Q: What does r²SCAN+rVV10 give for tetragonal Hf$_2$ScSb in I$\bar{4}$, No. 82?
A: The weighted surface energy of the Wulff shape is 1.643 J/m2, the proportion of the equilibrium particle surface occupied by the dominant facet type is 31 %, the flatness of the equilibrium crystal shape is 1, the elongation of the Wulff shape is 1.09, the sphericity of the equilibrium crystal shape is 0.96 and the 5 nm particle formation energy is -0.253 eV/atom.

Q: What does DFT (r2SCAN) give for tetragonal Y$_2$LaN$_3$ in P4/nmm, No. 129?
A: The weighted surface energy of the Wulff shape is 0.55 J/m2, the proportion of the equilibrium particle surface occupied by the dominant facet type is 52 %, the flatness of the equilibrium crystal shape is 2.34, the elongation of the Wulff shape is 1, the sphericity of the equilibrium crystal shape is 0.76 and the 5 nm particle formation energy is -1.682 eV/atom.

Q: What does DFT (r2SCAN) give for GdVO4 in I41/amd?
A: The weighted surface energy of the Wulff shape is 0.76 J/m2, the proportion of the equilibrium particle surface occupied by the dominant facet type is 66 %, the flatness of the equilibrium crystal shape is 1, the elongation of the Wulff shape is 1.76, the sphericity of the equilibrium crystal shape is 0.84 and the 5 nm particle formation energy is -3.158 eV/atom.